Calculated properties

[r2SCAN] K3ScSi2O7 (P63/mmc): elastic constant (C11) = 189 GPa, elastic constant (C12) = 59.1 GPa, elastic constant (C13) = 49.9 GPa, elastic constant (C33) = 224 GPa, elastic constant (C44) = 45.9 GPa
[r2SCAN+U] Ag3Fe(AsO4)2 (C2/m): elastic constant (C46) = 28.9 GPa
[r2SCAN] Nb2AuIn (I4/mmm): elastic constant (C11) = 199 GPa, elastic constant (C12) = 182 GPa, elastic constant (C13) = 120 GPa, elastic constant (C33) = 245 GPa, elastic constant (C44) = 98.1 GPa, elastic constant (C66) = 74.6 GPa
[r2SCAN] BaZn2AlSi (Imm2): elastic constant (C44) = 56.9 GPa, elastic constant (C55) = 63.2 GPa, elastic constant (C66) = 41.3 GPa